PBEsol on HSE06 bands + spin-orbit coupling run on zinc-blende aluminium phosphide [F-43m, cubic], +2% uniaxial strain along [111] finished: orientation-averaged electron mobility at 300 K = 479.0 cm²/(V s), longitudinal electron mobility (parallel to stress, 300 K) = 550.5 cm²/(V s), average electron mobility perpendicular to the stress at 300 K = 443.2 cm²/(V s), hole mobility μh at 300 K (averaged over directions) = 131.7 cm²/(V s), μp (∥ stress, 300 K) = 48.53 cm²/(V s), mean hole mobility transverse to the applied stress at 300 K = 173.2 cm²/(V s) [expt.: unstrained AlP (zincblende, F-43m): electron mobility 80 cm²/(V s) (300 K, high-purity)]
PBEsol on HSE06 bands + spin-orbit coupling run on ordered Sc0.5Al0.5N [P-4m2, tetragonal] (remark: doubtful) finished: orientation-averaged electron mobility at 300 K = 278.1 cm²/(V s), electron mobility perpendicular to the c axis at 300 K = 297.4 cm²/(V s), c-axis electron mobility μn (300 K) = 239.5 cm²/(V s), average electron mobility μe parallel to the strain plane at 300 K = 297.4 cm²/(V s), electron mobility μ⊥ (perpendicular to the strained plane, T = 300 K) = 239.5 cm²/(V s), out-of-plane (c-axis) hole mobility at 300 K = 94.00 cm²/(V s)